Simulation summary

formula; symmetry; functional; result
γ-Y2Si2O7; -; r²SCAN with spin–orbit coupling; "valence-band spin splitting Δv 0.00 meV; valence-band spin-splitting coefficient α 0.00 eV Å; conduction-band spin splitting 0.00 meV; spin-splitting coefficient α for conduction electrons 0.00 eV Å"
Ag2Mg2TeO6; C2/m; r²SCAN with spin–orbit coupling; "valence-band spin splitting Δv 0.00 meV; valence-band spin-splitting coefficient α 0.00 eV Å; conduction-band spin splitting 0.00 meV; spin-splitting coefficient α for conduction electrons 0.00 eV Å"
C19H14Cl2N2O; P-1; r²SCAN with spin–orbit coupling; "valence-band spin splitting Δv 0.00 meV; valence-band spin-splitting coefficient α 0.00 eV Å; conduction-band spin splitting 0.00 meV; spin-splitting coefficient α for conduction electrons 0.00 eV Å"
Zr2At3Cl3; Amm2; r²SCAN with spin–orbit coupling; "valence-band spin splitting Δv 8 meV; conduction-band spin splitting 5 meV; spin-splitting coefficient α for conduction electrons 0.09 eV Å"
SrB2Se6; Cmce; r²SCAN with spin–orbit coupling; "valence-band spin splitting Δv 0.00 meV; valence-band spin-splitting coefficient α 0.00 eV Å; conduction-band spin splitting 0.00 meV; spin-splitting coefficient α for conduction electrons 0.00 eV Å"
BiAsSe3; R3m; r²SCAN with spin–orbit coupling; "valence-band spin splitting Δv 110 meV; valence-band spin-splitting coefficient α 1.4 eV Å; conduction-band spin splitting 110 meV; spin-splitting coefficient α for conduction electrons 1.9 eV Å"
C16H13NO7Zn; P-1; r²SCAN with spin–orbit coupling; "valence-band spin splitting Δv 0.00 meV; valence-band spin-splitting coefficient α 0.00 eV Å; conduction-band spin splitting 0.00 meV; spin-splitting coefficient α for conduction electrons 0.00 eV Å"
Pb2B5O9I; Pnn2; r²SCAN with spin–orbit coupling; "valence-band spin splitting Δv 37 meV; valence-band spin-splitting coefficient α 0.57 eV Å; conduction-band spin splitting 55 meV; spin-splitting coefficient α for conduction electrons 0.69 eV Å"
Rb4PdO2; R-3m; r²SCAN with spin–orbit coupling; "valence-band spin splitting Δv 0.00 meV; valence-band spin-splitting coefficient α 0.00 eV Å; conduction-band spin splitting 0.00 meV; spin-splitting coefficient α for conduction electrons 0.00 eV Å"
LiNbRhIn intermetallic; F-43m; r²SCAN with spin–orbit coupling; "valence-band spin splitting Δv 30 meV; conduction-band spin splitting 0.00 meV; spin-splitting coefficient α for conduction electrons 0.07 eV Å"
cesium cadmium bromide (Cs3CdBr5); I4/mcm; r²SCAN with spin–orbit coupling; "valence-band spin splitting Δv 0.00 meV; valence-band spin-splitting coefficient α 0.00 eV Å; conduction-band spin splitting 0.00 meV; spin-splitting coefficient α for conduction electrons 0.00 eV Å"
C7H7BrOS; P212121; r²SCAN with spin–orbit coupling; "valence-band spin splitting Δv 4 meV; conduction-band spin splitting 0.00 meV"
ordered BiOI0.25Cl0.75; P4mm; r²SCAN with spin–orbit coupling; "valence-band spin splitting Δv 14 meV; valence-band spin-splitting coefficient α 0.41 eV Å; conduction-band spin splitting 23 meV; spin-splitting coefficient α for conduction electrons 0.47 eV Å"
potassium lithium yttrium fluoride (KLiYF5); P21/c; r²SCAN with spin–orbit coupling; "valence-band spin splitting Δv 0.00 meV; valence-band spin-splitting coefficient α 0.00 eV Å; conduction-band spin splitting 0.00 meV; spin-splitting coefficient α for conduction electrons 0.00 eV Å"
Hf(SeO3)2; R3; r²SCAN with spin–orbit coupling; "valence-band spin splitting Δv 5 meV; valence-band spin-splitting coefficient α 0.09 eV Å; conduction-band spin splitting 170 meV"
CsSbO(OH)4; P-1; r²SCAN with spin–orbit coupling; "valence-band spin splitting Δv 0.00 meV; valence-band spin-splitting coefficient α 0.00 eV Å; conduction-band spin splitting 0.00 meV; spin-splitting coefficient α for conduction electrons 0.00 eV Å"
C14H10ClN3S; P-1; r²SCAN with spin–orbit coupling; "valence-band spin splitting Δv 0.00 meV; valence-band spin-splitting coefficient α 0.00 eV Å; conduction-band spin splitting 0.00 meV; spin-splitting coefficient α for conduction electrons 0.00 eV Å"
CsSbS2; P21/c; r²SCAN with spin–orbit coupling; "valence-band spin splitting Δv 0.00 meV; valence-band spin-splitting coefficient α 0.00 eV Å; conduction-band spin splitting 0.00 meV; spin-splitting coefficient α for conduction electrons 0.00 eV Å"
Na5PS4Cl2; Amm2; r²SCAN with spin–orbit coupling; "valence-band spin splitting Δv 0.00 meV; conduction-band spin splitting 0.00 meV"
CuGa4AlTe8; P-42m; r²SCAN with spin–orbit coupling; "valence-band spin splitting Δv 0.00 meV; valence-band spin-splitting coefficient α 0.26 eV Å; conduction-band spin splitting 12 meV; spin-splitting coefficient α for conduction electrons 0.27 eV Å"
potassium magnesium fluoride (K2Mg3F8); C2/m; r²SCAN with spin–orbit coupling; "valence-band spin splitting Δv 0.00 meV; valence-band spin-splitting coefficient α 0.00 eV Å; conduction-band spin splitting 0.00 meV; spin-splitting coefficient α for conduction electrons 0.00 eV Å"
RbK2SbF6; R3; r²SCAN with spin–orbit coupling; "valence-band spin splitting Δv 1 meV; conduction-band spin splitting 0.00 meV"
BiCoTeO6; P-31c; r²SCAN with spin–orbit coupling; "valence-band spin splitting Δv 0.00 meV; valence-band spin-splitting coefficient α 0.00 eV Å; conduction-band spin splitting 0.00 meV; spin-splitting coefficient α for conduction electrons 0.00 eV Å"
yttrium indium telluride (Y3InTe6); Cmc21; r²SCAN with spin–orbit coupling; "valence-band spin splitting Δv 0.00 meV; valence-band spin-splitting coefficient α 0.07 eV Å; conduction-band spin splitting 0.00 meV"